Simulation summary

Ag₃Cu₅ (space group P4mm, tetragonal), palladium substituting for silver (PdAg) (site 2 of 3), 1 of 12 replaced by MS1 -> average DOS within approximately ±0.4 eV of the Fermi level 0.294 states/eV per atom
TiTa₅Al₂C₄ (space group P-3m1, trigonal), silicon substituting for carbon (SiC) (next to 3 Ta and 3 Ti), 25% Si-doped by DFT-LDA -> average DOS within approximately ±0.4 eV of the Fermi level 0.387 states/eV per atom
Hf6CoSe2 (space group P31m), Te substituting for Se, 1 in 6 by DFT-LDA -> average DOS within approximately ±0.4 eV of the Fermi level 0.641 states/eV per atom
MnPt₅P (space group P4/mmm, tetragonal), neutral interstitial nitrogen atom (Nᵢ), 28 atoms per supercell by WC -> average DOS within approximately ±0.4 eV of the Fermi level 0.416 states/eV per atom, spin polarization near the Fermi level 15.68 %, cell spin magnetic moment 17.63 μ_B, maximum local spin moment 4.080 μ_B